DFT results

intermetallic Fe₄Rh₅Zn in P4/mmm by DFT (PBEsol) -> net spin moment 1.72 μB/atom
europium chromium arsenide (EuCr₂As₂) in I4/mmm by r2SCAN meta-GGA -> net spin moment 0.00 μB/atom
intermetallic Sr₂Mg₅Ag₅ in Pmmm by r2SCAN meta-GGA -> net spin moment 0.00 μB/atom
intermetallic TiTaNiAl₅ in P4/mmm by WC -> net spin moment 0.12 μB/atom
La3LuO6 in P21/c by r2SCAN meta-GGA -> net spin moment 0.00 μB/atom
gadolinium yttrium oxide (Gd₃Y₅O₁₂) in P1 by r2SCAN meta-GGA -> net spin moment 0.35 μB/atom
intermetallic Cs₂Au₅In₈ in P3m1 by r2SCAN meta-GGA -> net spin moment 0.00 μB/atom
sodium manganese hafnium selenide (Na₂MnHf₂Se₆) in C2/m by r2SCAN+rVV10 -> net spin moment 0.00 μB/atom
intermetallic Y₄PdGa₃ in Pmm2 by r2SCAN meta-GGA -> net spin moment 0.00 μB/atom
K₅Pt₂H₂S₄O₁₂ICl₄ in Cm by r2SCAN meta-GGA -> net spin moment 0.00 μB/atom
Ca5Cu6O12 in P2/c by r2SCAN meta-GGA -> net spin moment 0.00 μB/atom
RbNbB₂O₆ in Cmc2₁ by r2SCAN meta-GGA -> net spin moment 0.00 μB/atom